Computed values

* ScCuFe2S4 (space group P4/mmm): DFT (PBE) unit cell volume 129.2 Å³, number of formula units Z 1
* RbSnSeS2 (space group P-1): r2SCAN+rVV10 unit cell volume (Z = 2) 288.9 Å³, volume per atom 28.89 Å³
* Cl5 Ta1 (space group #12): rev-vdW-DF2 unit cell volume 1902 Å³, number of formula units Z 12, volume per atom 26.41 Å³
* Au6 Pb1 Sr2 (space group #225): MS1 unit cell volume 878.2 Å³, number of atoms in the cell 36, volume per atom 24.40 Å³